DFT results

Within PBEsol, tetragonal NaLi3Se2 (P-4m2) is found to have a unit-cell volume (6 atoms) of 118.2 Å³.